Simulation summary

Task: estimate the revPBE result for BiAlO3 (P63/mmc).
Answer: cell volume (Z = 2) 136.2 Å³